First-principles data

Within r2SCAN shifted to the HSE06 gap, Ce1 Cl1 F4 Li1 (C2/m) is found to have a refractive index for 589 nm light polarised parallel to the b-axis of 1.62, a refractive index at 589 nm at 9° to the c axis of 1.86 and a n (λ = 589 nm, E nearly ⊥ bc) of 2.07. ScAlSe3 (scandium aluminum selenide) (Pnma) was studied in r2SCAN+rVV10 shifted to the HSE06 gap, where its refractive index n along [100] at λ = 589 nm equals 2.62, its refractive index for 589 nm light polarised parallel to the b-axis equals 2.75 and its refractive index nc at 589 nm equals 2.59. NASICON-type AgSn2(PO4)3 was studied in r2SCAN shifted to the HSE06 gap, where its index of refraction at 589 nm for light polarized perpendicular to the c-axis equals 1.64 and its refractive index nc at 589 nm equals 1.66. Within r2SCAN+rVV10 shifted to the HSE06 gap, Cs3Tb3PuS8 (cesium terbium plutonium sulfide) (R-3m) is found to have an index of refraction at 589 nm for light polarized perpendicular to the c-axis of 2.47 and a refractive index nc at 589 nm of 2.13. Within r2SCAN+rVV10 shifted to the HSE06 gap, KIn2PaCl8 (potassium indium protactinium chloride) (P2/m) is found to have an index of refraction at 589 nm along a principal axis tilted 23° from a of 1.93, a refractive index for 589 nm light polarised parallel to the b-axis of 2.24 and a refractive index at 589 nm at 37° to the c axis of 2.60. K2NaCdCl5 (potassium sodium cadmium chloride) (Cmc2_1) was studied in r2SCAN+rVV10 shifted to the HSE06 gap, where its refractive index n along [100] at λ = 589 nm equals 1.68, its refractive index for 589 nm light polarised parallel to the b-axis equals 1.68 and its refractive index nc at 589 nm equals 1.66. Within r2SCAN+rVV10 shifted to the HSE06 gap, Rb3 Sb2 Sc1 Te6 (C2/m) is found to have a RI (λ = 589 nm, ⊥ ab plane) of 3.38, a refractive index for 589 nm light polarised parallel to the b-axis of 4.06 and a refractive index n along [100] at λ = 589 nm of 4.19. Li3ZrV2S6 (lithium zirconium vanadium sulfide) (C2/m) was studied in r2SCAN shifted to the HSE06 gap, where its refractive index at 589 nm for light polarized at 3° to b equals 2.66, its n(589 nm) nearly ⊥ ab equals 2.72 and its index of refraction at 589 nm along a principal axis tilted 7° from a equals 3.39. K3Tl3PbBr8 (potassium thallium lead bromide) (R-3m) was studied in r2SCAN+rVV10 shifted to the HSE06 gap, where its index of refraction at 589 nm for light polarized perpendicular to the c-axis equals 1.95 and its refractive index nc at 589 nm equals 1.97. C10H8Br4CdN2 (P21/c) was studied in r2SCAN+rVV10 shifted to the HSE06 gap, where its index of refraction at 589 nm along a principal axis tilted 26° from a equals 1.69, its refractive index for 589 nm light polarised parallel to the b-axis equals 1.96 and its refractive index at 589 nm at 26° to the c axis equals 2.03. Li3GaF6 (Pna21) was studied in r2SCAN shifted to the HSE06 gap, where its refractive index n along [100] at λ = 589 nm equals 1.41, its refractive index for 589 nm light polarised parallel to the b-axis equals 1.41 and its refractive index nc at 589 nm equals 1.42. Cd1 Cl2 F1 Rb1 (P4/mmm) was studied in r2SCAN+rVV10 shifted to the HSE06 gap, where its index of refraction at 589 nm for light polarized perpendicular to the c-axis equals 1.74 and its refractive index nc at 589 nm equals 1.65. K3PdIn3O8 (potassium palladium indium oxide) (R-3m) was studied in r2SCAN shifted to the HSE06 gap, where its index of refraction at 589 nm for light polarized perpendicular to the c-axis equals 2.10 and its refractive index nc at 589 nm equals 1.91. PdAu2F8 (palladium gold fluoride) (C2/m) was studied in r2SCAN+rVV10 shifted to the HSE06 gap, where its index of refraction at 589 nm along a principal axis tilted 28° from a equals 1.32, its refractive index for 589 nm light polarised parallel to the b-axis equals 2.36 and its refractive index at 589 nm at 40° to the c axis equals 2.57. antiferroelectric NaCN (Pmmn) was studied in r2SCAN shifted to the HSE06 gap, where its refractive index n along [100] at λ = 589 nm equals 1.45, its refractive index for 589 nm light polarised parallel to the b-axis equals 1.48 and its refractive index nc at 589 nm equals 1.70. When NaCN (B1, Fm-3m) is measured, the refractive index is 1.452 (at 589 nm). When NaCN (Fm-3m) is measured, the refractive index is 1.452 (at 589 nm, 298 K). SrSn2S4 (strontium tin sulfide) (Pnma) was studied in r2SCAN+rVV10 shifted to the HSE06 gap, where its refractive index n along [100] at λ = 589 nm equals 2.65, its refractive index for 589 nm light polarised parallel to the b-axis equals 2.70 and its refractive index nc at 589 nm equals 2.78. C17H18N2O2 (P-1) was studied in r2SCAN+rVV10 shifted to the HSE06 gap, where its refractive index at 589 nm at 32° to the c axis equals 1.68, its refractive index at 589 nm for light polarized at 34° to b equals 1.75 and its index of refraction at 589 nm along a principal axis tilted 33° from a equals 2.26. Within r2SCAN+U+rVV10 shifted to the HSE06 gap, C14H28CoN2O12 (P-1) is found to have a refractive index at 589 nm for light polarized at 41° to b of 1.50, an index of refraction at 589 nm along a principal axis tilted 30° from a of 1.75 and a refractive index at 589 nm at 21° to the c axis of 1.81. Within r2SCAN shifted to the HSE06 gap, Mo2 O9 Sb1 Tm1 (C2/c) is found to have a refractive index at 589 nm at 59° to the c axis of 2.10, a refractive index for 589 nm light polarised parallel to the b-axis of 2.11 and an index of refraction at 589 nm along a principal axis tilted 25° from a of 2.15. Yb(CO3)(OH) (P2_12_12_1) was studied in r2SCAN shifted to the HSE06 gap, where its refractive index n along [100] at λ = 589 nm equals 1.75, its refractive index for 589 nm light polarised parallel to the b-axis equals 1.71 and its refractive index nc at 589 nm equals 1.74. Within r2SCAN shifted to the HSE06 gap, C2 K1 O6 Rb3 (P-3m1) is found to have an index of refraction at 589 nm for light polarized perpendicular to the c-axis of 1.58 and a refractive index nc at 589 nm of 1.47. Within r2SCAN+rVV10 shifted to the HSE06 gap, KGdCl4 (P-1) is found to have a refractive index at 589 nm for light polarized at 26° to b of 1.70, an index of refraction at 589 nm along a principal axis tilted 35° from a of 1.73 and a refractive index at 589 nm at 3° to the c axis of 1.74. C14H19NO4S (P21) was studied in r2SCAN+rVV10 shifted to the HSE06 gap, where its refractive index at 589 nm at 27° to the c axis equals 1.67, its refractive index for 589 nm light polarised parallel to the b-axis equals 1.73 and its index of refraction at 589 nm along a principal axis tilted 23° from a equals 1.77. CuInSeS (I212121) was studied in r2SCAN shifted to the HSE06 gap, where its refractive index n along [100] at λ = 589 nm equals 3.01, its refractive index for 589 nm light polarised parallel to the b-axis equals 3.04 and its refractive index nc at 589 nm equals 2.95.